CoV in Pm-3m, No. 221, +1% uniaxial strain along [110] / PBEsol+DMFT / Sommerfeld coefficient: 25.32 mJ/(mol K²)
YTi2Ga2(100) surface in I4/mmm, No. 139, 8.0 Å film / PBEsol+DMFT / Sommerfeld coefficient: 36.500 mJ/(mol K²)
ScNi2B2C in I4/mmm, No. 139 / PBEsol+DMFT / Sommerfeld coefficient: 9.564 mJ/(mol K²)
Mn5Fe2 in C2/c, No. 15 / PBEsol+DMFT / Sommerfeld coefficient: 26.033 mJ/(mol K²)
Sc3PtNi2 in P4/mmm, No. 123 / PBEsol+DMFT / Sommerfeld coefficient: 9.960 mJ/(mol K²)
Nb3CuFe2 in P4/mmm, No. 123 / PBEsol+DMFT / Sommerfeld coefficient: 43.728 mJ/(mol K²)
Ta4CrC4 in I4/m, No. 87 / PBEsol+DMFT / Sommerfeld coefficient: 10.890 mJ/(mol K²)
ScHf3Ti2 in P-62m, No. 189 / PBEsol+DMFT / Sommerfeld coefficient: 12.936 mJ/(mol K²)
Ni5PdGe3 in Amm2 / PBEsol+DMFT / Sommerfeld coefficient: 6.948 mJ/(mol K²)
TaVSi2P2 in P4mm, on the lattice of TaVSi2As2 / PBEsol+DMFT / Sommerfeld coefficient: 4.746 mJ/(mol K²)
CrRu3 in P63/mmc, (0001) surface, 4.2 Å film / PBEsol+DMFT / Sommerfeld coefficient: 18.428 mJ/(mol K²)
MoVPt2Se8 in P2, No. 3, free-standing 2D crystal, 1 layer / PBEsol+DMFT / Sommerfeld coefficient: 21.47 mJ/(mol K²)